DFT results

formula, symmetry, theory, remark, net moment per formula unit [μB]
Er8Mn3Mo5O28, C2, r²SCAN+U, 4f moments left out; the magnetic order is undecided, 0.00
LiMoCl4, P2/m, r²SCAN+rVV10, -, 0.00
Nd2Ti3O9, C2/m, PBEsol, 4f moments left out, 0.00
NaLiY14Si16, Pmm2, r2SCAN, -, 0.00